Simulation summary

According to PBEsol, KLiCdS2 (P3m1) has a cell volume (Z = 1) of 113.6 Å³.
At the PBE level, Ir6Li6Zn2SnGe (Fmm2) shows a unit-cell volume of 906.3 Å³ and a number of formula units Z of 4.
According to MACE-MPA-0 (machine-learned potential), Sn (Pm3̄m) has a volume of the unit cell (1 atom) of 29.20 Å³ and a volume per atom of 29.20 Å³.
According to HSE06, Sb2 V1 Zr6 (P6̄2m) has a unit cell volume (Z = 1) of 194.6 Å³.
According to PET-MAD-S 1.6 (machine-learned potential), HfSnGe2O8 (Imm2) has a volume of the unit cell (Z = 2) of 260.3 Å³.
According to r2SCAN+rVV10, C2 N2 S1 (Cmce) has a cell volume V (40 atoms) of 766.8 Å³.
According to PBEsol, Ag1 Al4 Au3 (I4mm) has a unit cell volume of 262.4 Å³ and a number of atoms in the cell of 16.
According to revPBE, β-Co has a volume of the unit cell of 44.78 Å³ and a number of atoms in the cell of 4.